formula & symmetry & method & total DOS at the Fermi energy calculated with SOC [per eV per atom] \\
\hline
Pt$_{8}$Ga$_{3}$Ge & Pm & r²SCAN & 0.33 \\